Computed values

formula; symmetry; functional; result
Np2Se4S; P42/nmc, no. 137; r2SCAN; unit cell volume (14 atoms) 320.7 Å³
intermetallic Hf5Zn; P4/mmm, no. 123; PET-OMat-S (machine-learned potential); "unit cell volume 126.7 Å³; number of formula units Z 1; volume per atom 21.11 Å³"
Sn5SiC6; P31m; PBEsol; "unit cell volume 177.9 Å³; number of formula units Z 1"
NbTiSi3Sb; Cmcm, no. 63; r2SCAN; unit-cell volume (24 atoms) 388.3 Å³
InGaSb2; C2/m; r²SCAN+rVV10; "unit cell volume 513.1 Å³; number of formula units Z 4"
ordered C3Ge1.5Si2.5; R3m, no. 160; r2SCAN; volume of the unit cell (hexagonal axes, 42 atoms) 545.4 Å³
ZrTi3N4; Pm-3m; LDA; "conventional cell volume 78.92 Å³; number of atoms in the cell 8"
potassium tungsten sulfide K3WS4; I-43m, no. 217; PET-MAD-S 1.6 (machine-learned potential); unit cell volume (16 atoms) 462.0 Å³
MgCd5S4Te2; P3m1, no. 156; M06-SX; unit cell volume (Z = 1) 333.3 Å³
beta-sodium gallate; -; r2SCAN; "unit cell volume 209.6 Å³; number of formula units Z 4"
CaTl2GeS4; I-42m, no. 121; PET-MAD-S 1.6 (machine-learned potential); unit cell volume (16 atoms) 413.9 Å³
vanadyl phosphate; C2, no. 5; r2SCAN; volume of the conventional unit cell (42 atoms) 478.0 Å³
Sc2Se; Pnma; r2SCAN; volume of the unit cell (Z = 4) 246.6 Å³
tin disulfide; C2/m, no. 12; HSE06+D3; unit cell volume (Z = 6) 418.7 Å³
ordered Ba0.5Sr0.5PbSe2; P2/m, no. 10; PBEsol; "unit cell volume 244.5 Å³; number of atoms in the cell 8"
niobium vanadium oxide NbVO5; Pnma, no. 62; r2SCAN; conventional cell volume (28 atoms) 413.3 Å³